Compound & Symmetry & Method & Calculated band gap [eV] \\
\hline
NaAgTlAlS₄ & I4̄, tetragonal & PBEsol & 1.0 \\